Simulation summary

Q: What does r²SCAN+D4 give for monoclinic tantalum tungsten selenide (TaWSe$_{4}$) [P2/m, monoclinic]?
A: The formation energy is -0.62 eV/atom.

Task: estimate the r²SCAN+rVV10 result for ZnInAlSe4 [I-4] (at 600 K).
Answer: phonon thermal conductivity in the a direction inside one 100 nm grain 1.8 W/(m·K), intragrain lattice thermal conductivity along b for a grain size of 100 nm 1.8 W/(m·K) and intragrain lattice thermal conductivity along c for a grain size of 100 nm 2.2 W/(m·K)

Experiment gives ZnGa2O4 (spinel, Fd-3m) a refractive index of 2.074 (single crystal, at 300 nm, ellipsometry).
Q: What does HSE06+BSE give for ZnGa2O4 [Cmcm]?
A: The reflectance R at λ = 589 nm is 12.13 % and the index of refraction at 589 nm is 2.069.

Q: What does r²SCAN + spin-orbit coupling give for free holes in monoclinic hafnium palladium arsenide (Hf$_{3}$Pd$_{4}$As$_{4}$) [Pm, monoclinic] (remark: The undoped crystal's own electrons and holes change the coefficient by 10 μV/K or more up to 10²⁰ per cm³ at 300 K, up to 10²⁰ at 600 K and up to 10²¹ at 900 K, and the second set's often at heavier doping and lower temperature too. Those values, of which some even have their sign reversed, hang on the overlap, and on giving electrons and holes the same relaxation time. r2SCAN can close a real gap. HSE06 gives these bands no gap)?
A: The S (900 K, doping 1e+18 cm⁻³) is 8 μV/K, the S (900 K, doping 1e+19 cm⁻³) is 9 μV/K, the S (900 K, doping 1e+20 cm⁻³) is 17 μV/K and the S (900 K, doping 1e+21 cm⁻³) is 51 μV/K.